First-principles data

Compound  Space group  Functional  Result
tetragonal GeTcO4  I4_1md  r2SCAN  unit-cell volume 245.8 Å³; number of formula units Z 4
tetragonal MgPd5Se  P4/mmm  r2SCAN  cell volume (7 atoms) 111.8 Å³; volume per atom 15.97 Å³
monoclinic Sc4In4AlGaN10  Pm  PET-MAD-S 1.6 (machine-learned potential)  unit cell volume 225.7 Å³; number of formula units Z 1; volume per atom 11.28 Å³
tetragonal KFeH3  P4/mmm  r2SCAN  unit cell volume (5 atoms) 55.35 Å³; volume per atom 11.07 Å³
triclinic CaPO3F·2H2O  P-1  r2SCAN+rVV10  volume of the conventional unit cell (24 atoms) 237.1 Å³
tetragonal Au2Cu3  I4/mmm  r2SCAN  conventional cell volume (10 atoms) 139.4 Å³
zinc-blende gallium monophosphide  -  PBEsol+D3(BJ)  volume of the unit cell 161.0 Å³; number of formula units Z 4; volume per atom 20.12 Å³
tetragonal ScPd2Pt  P4/mmm  r2SCAN  conventional cell volume (Z = 1) 62.80 Å³
Al(NH3)2Br3  C2/m  r2SCAN+rVV10  cell volume (Z = 2) 331.4 Å³; volume per atom 13.81 Å³
orthorhombic YGaSi  Imma  r2SCAN  cell volume V 236.5 Å³; number of formula units Z 4
ilmenite-type calcium metastannate  -  PBEsol  unit-cell volume (hexagonal axes, Z = 6) 400.1 Å³
tetragonal CaAg2Si2  I4/mmm  HSEsol  unit cell volume (Z = 2) 186.3 Å³
tetragonal NiRhCo8  P4/m  BLYP  unit cell volume (10 atoms) 118.5 Å³
tetragonal MoCr5Ge2  P-4m2  r2SCAN  unit-cell volume (Z = 1) 100.1 Å³; volume per atom 12.51 Å³
tetragonal NbCrCSi  P4/mmm  PBE  unit-cell volume (4 atoms) 51.84 Å³
triclinic TlWB3O8  P1  PBEsol  cell volume (Z = 1) 195.3 Å³